| compound | symmetry | functional | result |
|---|---|---|---|
| orthorhombic Ba3As2O | No. 55 | r2SCAN+rVV10 | average QTAIM charge of Ba 1.34 e; average QTAIM charge of As -1.29 e; average QTAIM charge of O -1.45 e |
| NbPd2Pt2 | C2/m | r2SCAN meta-GGA | average QTAIM charge of Nb 1.62 e; average QTAIM charge of Pd -0.23 e; average QTAIM charge of Pt -0.58 e |
| MgPd9Al2 | P4/mmm | r2SCAN meta-GGA | average QTAIM charge of Mg 1.62 e; average QTAIM charge of Pd -0.57 e; average QTAIM charge of Al 1.77 e |
| rhombohedral CrVS3 | No. 148 | r2SCAN meta-GGA | average QTAIM charge of Cr 1.39 e; average QTAIM charge of V 1.54 e; average QTAIM charge of S -0.98 e |
| orthorhombic Ta2NiP | No. 38 | r2SCAN meta-GGA | average QTAIM charge of Ta 1.15 e; average QTAIM charge of Ni -0.88 e; average QTAIM charge of P -1.42 e |
| Tl3Sc2CrSe6 | C2/m | r2SCAN+rVV10 | average QTAIM charge of Tl 0.57 e; average QTAIM charge of Sc 1.80 e; average QTAIM charge of Cr 1.29 e; average QTAIM charge of Se -1.10 e |
| orthorhombic TiPdCu2 | No. 59 | r2SCAN meta-GGA | average QTAIM charge of Ti 1.49 e; average QTAIM charge of Pd -0.92 e; average QTAIM charge of Cu -0.29 e |
| TlTmS2 | R-3m | r2SCAN+rVV10 | average QTAIM charge of Tl 0.62 e; average QTAIM charge of Tm 1.97 e; average QTAIM charge of S -1.29 e |
| rhombohedral Ag3PdCl8 | No. 166 | r2SCAN+rVV10 | average QTAIM charge of Ag 0.71 e; average QTAIM charge of Pd 1.05 e; average QTAIM charge of Cl -0.40 e |
| monoclinic Ta2O5 | No. 12 | r2SCAN+rVV10 | average QTAIM charge of Ta 3.07 e; average QTAIM charge of O -1.23 e |
| monoclinic TaMo3 | No. 11 | r2SCAN meta-GGA | average QTAIM charge of Ta 0.61 e; average QTAIM charge of Mo -0.20 e |
| Y4InSi | P21/m | r2SCAN meta-GGA | average QTAIM charge of Y 1.24 e; average QTAIM charge of In -2.30 e; average QTAIM charge of Si -2.40 e |
| orthorhombic ZrCoZn2 | No. 59 | r2SCAN meta-GGA | average QTAIM charge of Zr 1.50 e; average QTAIM charge of Co -0.95 e; average QTAIM charge of Zn -0.28 e |
| SrRhZnGe2 | I-4m2 | r2SCAN meta-GGA | average QTAIM charge of Sr 1.38 e; average QTAIM charge of Rh -0.70 e; average QTAIM charge of Zn 0.21 e; average QTAIM charge of Ge -0.44 e |